Computed values

Al7PtSr2 [P-4m2, no. 115]
functional: r2SCAN
states at Fermi level with spin-orbit coupling: 0.34 per eV per atom

Os2Sr3LiO9 [P-3m1, no. 164]
functional: r2SCAN
states at Fermi level with spin-orbit coupling: 0.30 per eV per atom

Sr2SnGe2 [Cmmm]
functional: r2SCAN
states at Fermi level with spin-orbit coupling: 0.29 per eV per atom

Y2NiSn6 [Cmmm]
functional: r2SCAN
states at Fermi level with spin-orbit coupling: 0.33 per eV per atom

La4AsTe2Se [P2/m, no. 10]
functional: r²SCAN+rVV10
states at Fermi level with spin-orbit coupling: 0.47 per eV per atom

SnIr2Mg [P4/mmm, no. 123]
functional: r2SCAN
states at Fermi level with spin-orbit coupling: 0.48 per eV per atom

UVB4 [Pbam]
functional: r2SCAN
states at Fermi level with spin-orbit coupling: 0.51 per eV per atom

MgHfRhPd [F-43m]
functional: r2SCAN
states at Fermi level with spin-orbit coupling: 0.52 per eV per atom